Computed values

Formula; Space group; Case; Method; Remark; Result
chalcopyrite ZnSnP₂; -; (110) slab; the study of adsorption in HSE06 (starting from r2SCAN+rVV10's structures); -; "adsorption energy of O by HSE06 0.76 eV; adsorption energy of S by HSE06 0.05 eV; adsorption energy of O less that of S by HSE06 0.71 eV"
Ca2 Ga4 Sr1; Immm, #71; -; DFT (r2SCAN); doubtful: the k-mesh, or the interpolation on it, may be too coarse; shortest distance from Ga to its first shell of neighbours 2.510 Å
O6 Sr3 W1; P2₁/c, #14; -; DFT (r2SCAN); -; "gap slope with pressure 12.6 meV/GPa; calculated gap slope with log volume -1.48 eV; calculated least direct gap slope with log volume -1.83 eV; hydrostatic bulk modulus 117 GPa"
Y2FeO5; Pnma; at 300 K; r2SCAN+U; -; "frequency below which heat is carried in 100 nm grains (50%) 84 cm-1; frequency below which heat is carried in 100 nm grains (90%) 234 cm-1"